* Y2TiCu6 (space group P6/mmm): hybrid DFT (HSE06) density of states N(E) averaged over approximately E_F ± 0.2 eV 0.608 states/eV per atom
* La2Y2PSbBi2 (space group P2/m), -1.2% biaxial strain in the (100) plane: r2SCAN+SOC density of states N(E) averaged over approximately E_F ± 0.2 eV 0.150 states/eV per atom
* NbNiCu2 (space group No. 59): optB86b-vdW density of states N(E) averaged over approximately E_F ± 0.2 eV 0.628 states/eV per atom
* V2Pd3(1 1 0) surface (space group No. 139), slab thickness = 5.7 Å: hybrid DFT (HSE06) density of states N(E) averaged over approximately E_F ± 0.2 eV 0.685 states/eV per atom
* HfTi6Sn4(10-11) surface (space group No. 166), slab thickness = 9.5 Å: HISS density of states N(E) averaged over approximately E_F ± 0.2 eV 0.532 states/eV per atom
* Mo2IrRh (space group No. 123): hybrid DFT (HSE06) density of states N(E) averaged over approximately E_F ± 0.2 eV 0.406 states/eV per atom, avg. Fermi velocity v_F 8.572 10⁵ m/s
* Ba2IrCuO6 (space group No. 225): DFT (r2SCAN) density of states N(E) averaged over approximately E_F ± 0.2 eV 1.290 states/eV per atom
* LaAuGa (space group P63/mmc): DFT-PBEsol density of states N(E) averaged over approximately E_F ± 0.2 eV 0.724 states/eV per atom, Voigt–Reuss–Hill shear modulus 37.21 GPa, Hill-averaged Young's modulus 96.66 GPa, Poisson's ratio (Voigt–Reuss–Hill average) 0.299, v_L (polycrystal) 3.626 km s⁻¹, S-wave velocity of the polycrystalline material 1.942 km s⁻¹
* Mg4Ag3(1 0 0) surface (space group No. 139), slab thickness = 6.6 Å: DFT-PBEsol density of states N(E) averaged over approximately E_F ± 0.2 eV 0.284 states/eV per atom
* Ge3Si2C (space group No. 156), biaxial ε_∥ = +0.5%, (10-10) plane: DFT (r2SCAN) density of states N(E) averaged over approximately E_F ± 0.2 eV 0.064 states/eV per atom, ΔE vs. the undeformed cell 0.617 meV/atom, average in-plane stress (σ_xx + σ_yy)/2 (tensile > 0) 1.065 GPa
* MgRuGa (space group No. 47), biaxial ε_∥ = +1.6%, (100) plane: vdW-DF-C09 density of states N(E) averaged over approximately E_F ± 0.2 eV 0.670 states/eV per atom, avg. Fermi velocity v_F 4.163 10⁵ m/s, ΔE vs. the undeformed cell 4.466 meV/atom, average in-plane stress (σ_xx + σ_yy)/2 (tensile > 0) 2.094 GPa
* Hf6RuGa2 (space group P-62m), at 8 GPa: DFT (r2SCAN) density of states N(E) averaged over approximately E_F ± 0.2 eV 0.854 states/eV per atom